Calculated properties

crystal & space group & functional & result \\
\hline
Ni₃PtAg₂Cu₂Al₈ & Fmm2 & PET-OMat-S (machine-learned potential) & volume of the conventional unit cell (Z = 4) 904.6 Å³ \\
In₃AlP₄ & Amm2 & r2SCAN meta-GGA & conventional cell volume 389.5 Å³; number of formula units Z 2; volume per atom 24.35 Å³ \\
CoBiTe & Pmn2₁ & PET-OMat-S (machine-learned potential) & unit cell volume 135.4 Å³; number of atoms in the cell 6 \\
KPbO₂F & P4/mbm & r2SCAN meta-GGA & cell volume 156.5 Å³; number of atoms in the cell 10 \\
K4H3Br & Pm-3m & PET-OMAD-S (machine-learned potential) & unit cell volume (8 atoms) 224.8 Å³; volume per atom 28.11 Å³ \\
Ga₂NP & Cm & DFT-LDA & volume of the conventional unit cell (24 atoms) 363.1 Å³; volume per atom 15.13 Å³ \\
RbHgInI₄ & C2/m & r²SCAN+rVV10 & volume of the unit cell 1269 Å³; number of formula units Z 4; volume per atom 45.33 Å³ \\
Ti₂RuO₆ & P4₂/mnm & r²SCAN+U & volume of the conventional unit cell (18 atoms) 190.4 Å³; volume per atom 10.58 Å³ \\